La2Ti2O5S2 [I4/mmm] by r2SCAN with spin–orbit coupling (remark: The undoped crystal's own electrons and holes change the coefficient by 10 μV/K or more up to 10¹⁸ per cm³ at 900 K, and the second set's often at heavier doping and lower temperature too. Those values hang on the gap, and on giving electrons and holes the same relaxation time. r2SCAN usually makes a gap too narrow. HSE06 gives these bands a gap of 1.98 eV) => undoped carriers of each sign (600 K) 1.6e+15 per cm³, undoped carriers of each sign (900 K) 1.4e+17 per cm³